PBEsol run on monoclinic indium gallium aluminum antimonide InGa3AlSb5 (#8), (010) surface plane, 8.8 Å thick layer finished: calculated band gap = 0.62 eV
r²SCAN run on orthorhombic hafnium zirconium nitride Hf2ZrN (#65) finished: plasma energy = 3.7 eV, root mean square Fermi speed = 0.49 ×10⁶ m/s, states of both spins at Fermi level = 0.39 per eV per atom, electron phonon coupling lambda = 0.30, transport electron phonon coupling = 0.35, phonon energy below which half of the transport coupling lies = 20 meV
HSE06 run on MgTiO3 perovskite (#62) finished: calculated band gap = 3.99 eV [lab value: MgTiO3 (R-3): band gap = 3.7 eV (298 K)]
r²SCAN run on tetragonal hafnium niobium germanide Hf2NbGe2 (#127) finished: reflectance (450 nm) = 43 %, reflectance (550 nm) = 45 %, reflectance (633 nm) = 46 %, reflectance (650 nm) = 47 %
r²SCAN with HSE06 band edges run on Bi2ZnZrO6 (R3), N on O's site, site 9b at 0.1 0.73 0.28, in the growth that favours it most finished: formation energy with Fermi level in mid gap = 2.77 eV
r²SCAN run on Mg (Im-3m) finished: plasma frequency = 8.24 eV, rms Fermi velocity = 12.3 ×10⁵ m/s, resistivity times mean free path = 9.22 ×10⁻¹⁶ Ω m²
HSE06 run on hexagonal cadmium molybdenum nitride CdMoN2 (#194) finished: lowest optical phonon at the zone centre (negative if imaginary) = 56.05 cm⁻¹
r²SCAN run on Zr3Fe8In (R3m) finished: states at the Fermi level per eV per atom of its element (Zr 4d) = 0.57, states at the Fermi level per eV per atom of its element (Fe 3d) = 0.54, states at the Fermi level per eV per atom of its element (In 5s) = 0.038, states at the Fermi level per eV per atom of its element (In 5p) = 0.43
r²SCAN run on orthorhombic barium palladium silicide BaPdSi2 (#59) finished: interband ε2 (0.5 eV) = 21, interband ε2 (0.75 eV) = 13, interband ε2 (1 eV) = 10, interband ε2 (1.25 eV) = 8.6, interband ε2 (1.5 eV) = 9.8, interband ε2 (2 eV) = 12
r²SCAN run on orthorhombic Cs4Na2Li2TeSe3 (#42), at a pressure of 1.5 GPa finished: lowest optical phonon at the zone centre (negative if imaginary) = 46.39 cm⁻¹
r²SCAN run on tetragonal Cs (#141) finished: electrons per atom (filled shells, Cs 5p) = 6.0, band centre from the Fermi level (filled shells, Cs 5p) = -11.39 eV
r²SCAN run on tetragonal intermetallic BaSr2Zn6Al3 (#123) (remark: metallic, and in good metals electrons carry most of the heat) finished: bulk over shear modulus = 1.41, longitudinal sound speed = 4.27 km/s, transverse sound speed = 2.58 km/s, mean sound speed = 2.85 km/s, Debye temperature = 298 K, minimum lattice thermal conductivity = 0.65 W/(m K)